Computed values

MS2 run on BLi2Pt3 (space group P4332) finished: unit cell volume (24 atoms) = 306.5 Å³, volume per atom = 12.77 Å³
PET-OMAD-S+D3(BJ) (machine-learned potential) run on lithium tetraiodozincate (Li2ZnI4) (space group Cmmm) finished: unit cell volume = 365.3 Å³, number of atoms in the cell = 14
MACE-MPA-0 (machine-learned potential) run on Hg2Pb3S5 (space group C2/m) finished: volume of the conventional unit cell (Z = 2) = 505.2 Å³
LDA run on Cd2ClP (space group P4mm) finished: unit cell volume = 88.49 Å³, number of formula units Z = 1
PBE run on Al2N4SnZn (space group Pm) finished: unit cell volume (Z = 1) = 98.73 Å³, volume per atom = 12.34 Å³
PBE run on AlB2-type NbB2 (space group P6/mmm) finished: cell volume V (3 atoms) = 27.74 Å³, volume per atom = 9.247 Å³
LAK run on antifluorite dimagnesium stannide finished: volume of the unit cell (Z = 4) = 319.2 Å³
PBEsol run on CuPt2Zn (space group Fm-3m) finished: unit cell volume = 216.3 Å³, number of atoms in the cell = 16
r²SCAN+U run on Ba2NbO6V (space group I4/mmm) finished: volume of the conventional unit cell (Z = 2) = 265.8 Å³, volume per atom = 13.29 Å³
PBEsol run on Fe2Si (space group P4/mmm) finished: cell volume = 62.64 Å³, number of atoms in the cell = 6
PBE run on Al3Tc2Th (space group P6/mmm) finished: conventional cell volume = 108.3 Å³, number of atoms in the cell = 6
r2SCAN run on Hf2MnFe3 (space group R-3m) finished: unit cell volume (hexagonal axes, 18 atoms) = 262.0 Å³
PET-OMAD-S (machine-learned potential) run on antifluorite dimagnesium germanide (space group Fm-3m) finished: unit-cell volume (Z = 4) = 257.1 Å³
PBEsol run on AgIn2Sn2 (space group I4/mmm) finished: conventional cell volume = 239.5 Å³, number of atoms in the cell = 10
r²SCAN+D3(BJ)-ATM run on carbonyl sulphide (COS) (space group R3m) finished: unit cell volume (hexagonal axes, 9 atoms) = 189.1 Å³, volume per atom = 21.01 Å³
MACE-MPA-0 (machine-learned potential) run on Ta3NbO10 (space group P4mm) finished: cell volume V = 268.0 Å³, number of formula units Z = 1
r2SCAN run on CaCd2SSe2 (space group Imm2) finished: cell volume V (Z = 2) = 355.0 Å³, volume per atom = 29.58 Å³
MACE-MPA-0+D3(BJ) (machine-learned potential) run on Hf2Se3Te (space group P21/m) finished: unit cell volume (12 atoms) = 306.6 Å³
PBE run on GeN8Sn5 (space group I-4) finished: volume of the conventional unit cell (28 atoms) = 410.3 Å³
r2SCAN run on BaGeZn (space group P63/mmc) finished: unit cell volume = 165.8 Å³, number of atoms in the cell = 6
PET-OMat-S (machine-learned potential) run on TiTa3Co8 (space group P-4m2) finished: unit cell volume (Z = 1) = 150.2 Å³
r²SCAN+rVV10 run on CdIn4P4Se (space group R3m) finished: unit cell volume (hexagonal axes) = 780.4 Å³, number of atoms in the cell = 30, volume per atom = 26.01 Å³
PET-OMat-S (machine-learned potential) run on AsIn6Sb5 (space group P-4m2) finished: volume of the conventional unit cell = 423.9 Å³, number of atoms in the cell = 12, volume per atom = 35.32 Å³
optB88-vdW run on Cd5S3Se2 (space group R3m) finished: volume of the conventional unit cell (hexagonal axes) = 823.7 Å³, number of atoms in the cell = 30, volume per atom = 27.46 Å³